Computed values

Calculations on Cs<sub>2</sub>SeN<sub>2</sub> (space group R-3m) with BEEF-vdW yield a cell volume (hexagonal axes) of 513.1 Å³ and a number of formula units Z of 3.
Calculations on KBaBi (space group P-62m) with DFT-r2SCAN yield a conventional cell volume (Z = 3) of 386.5 Å³.
With r²SCAN+U, we obtain for Ni<sub>3</sub>Cu<sub>2</sub>Na<sub>5</sub>O<sub>10</sub> (space group C2/m) a unit-cell volume (Z = 2) of 414.8 Å³.
With DFT-PBEsol, we obtain for ZnPtHfMg (space group P-42m) a unit cell volume of 267.9 Å³ and a number of formula units Z of 4.
With r²SCAN+D3(BJ)-ATM+SOC, we obtain for Ag<sub>3</sub>CuScMg (space group R3m) a unit cell volume (hexagonal axes, Z = 3) of 318.8 Å³ and a volume per atom of 17.71 Å³.
Calculations on ordered Cd<sub>0.2</sub>Hg<sub>0.8</sub>S<sub>0.4</sub>Se<sub>0.6</sub> (space group Imm2) with r²SCAN+rVV10 yield a conventional cell volume (20 atoms) of 549.7 Å³.
Calculations on Cu<sub>2</sub>Sr<sub>8</sub>Li<sub>2</sub>NaSi<sub>4</sub>Cl<sub>5</sub> (space group R-3m) with HSEsol yield a volume of the conventional unit cell (hexagonal axes) of 1677 Å³ and a number of formula units Z of 3.
With r²SCAN+U, we obtain for V<sub>4</sub>MnMg<sub>3</sub>Cu<sub>2</sub>O<sub>16</sub> (space group C2/m) a unit cell volume of 578.8 Å³, a number of formula units Z of 2 and a volume per atom of 11.13 Å³.
With HSE06+D3, we obtain for BiSF (space group P3m1) (remark: doubtful: it relaxed to a cell whose proportions differ from the given one's by over 8%) a unit cell volume (Z = 1) of 64.51 Å³.
With PBE+D3(BJ), we obtain for PtSeTe (space group P3m1) a volume of the conventional unit cell of 65.33 Å³ and a number of formula units Z of 1.
Calculations on antiperovskite Li3OF (space group Pm-3m) with SevenNet-0 (machine-learned potential) yield a unit cell volume (Z = 1) of 49.52 Å³.
With MACE-MPA-0 (machine-learned potential), we obtain for AgLiGe<sub>2</sub> (space group P-6m2) a conventional cell volume of 124.6 Å³ and a number of atoms in the cell of 4.